r2SCAN gives Bi2Ru2O7 (space group Fd-3m) a mean absorption of a small sphere in water from 400 to 700 nm of 10.1 μm² per μm³.